- Y6AgSe5 (C2/m, monoclinic): r2SCAN nearest neighbours (Ag–Y) 2.87 Å, nearest neighbours (Y–Se) 2.89 Å
- SnSi2Ge3 (110) surface (C2/m, monoclinic), slab thickness 7.9 Å, H-passivated: r2SCAN surface electron affinity 3.5 eV
- Sr3Ag4In2 (C2/m): r2SCAN electrons per atom (filled shells, Ag 4d) 9.9, band centre from the Fermi level (filled shells, Ag 4d) -4.89 eV, electrons per atom (filled shells, In 5s) 1.6, band centre from the Fermi level (filled shells, In 5s) -5.33 eV, electrons per atom (filled shells, In 5p) 2.8, band centre from the Fermi level (filled shells, In 5p) -1.75 eV
- ordered Hf0.5Zr0.5O2 (P-1, triclinic): GW (G₀W₀@r2SCAN) calculated least direct gap 5.87 eV, quasiparticle weight at valence top 0.77, quasiparticle weight at conduction bottom 0.82, calculated band gap with spin-orbit coupling 5.81 eV, calculated least direct gap with spin-orbit coupling 5.87 eV
- CaLaAu2Sb2 (P63/mmc, hexagonal): r2SCAN+rVV10 states at Fermi level with spin-orbit coupling 0.34 per eV per atom
- high-pressure vanadyl diphosphate, neutral vacancy on the P sublattice, phosphorus chemical potential at its upper limit: r2SCAN+U unrelaxed formation energy 14.35 eV, change of net moment 1 μB
- ZrPd9Ga2 (P4/mmm, tetragonal): r2SCAN energy of formation -0.6 eV per atom
- Ru2Al3 (101) surface (I4/mmm, tetragonal), Ru termination above Al: r2SCAN surface energy 2.7 J/m²